Calculated properties

According to HSE06, NpCs2Br6 (Fm-3m) has a calculated least direct gap of 3.29 eV.
According to HSE06, ZnCdGe2P4 (I-4) has a calculated least direct gap of 1.89 eV, a calculated band gap with spin-orbit coupling of 1.85 eV, a density of 4.36 g/cm³ and an energy above competing phases of 10 meV/atom.
According to HSE06, Al3Sm5BaSi9ON20 (P1) (remark: 4f levels left out) has a calculated least direct gap of 4.43 eV and a calculated band gap with spin-orbit coupling of 4.04 eV.
At the HSE06 level, Ga2Cs3F9 (P6_3/mmc) shows a calculated least direct gap of 8.41 eV and a calculated band gap with spin-orbit coupling of 8.35 eV.
At the HSE06 level, VHfCa2O6 (C2/m) shows a calculated least direct gap of 2.63 eV and a calculated band gap with spin-orbit coupling of 2.62 eV.
According to r2SCAN+rVV10, C20H11F2NO2 (P-1) has a calculated least direct gap of 2.17 eV.
At the r²SCAN level, Y3TlO6 (R-3) shows a calculated least direct gap of 2.85 eV and a calculated band gap with spin-orbit coupling of 2.73 eV.
At the HSE06 level, InAgS2 (P6_3mc) shows a calculated least direct gap of 1.78 eV. Experiment gives InAgS2 (chalcopyrite, I-42d) a band gap of 1.9 eV (direct, at unspecified low temperature, electroreflectance).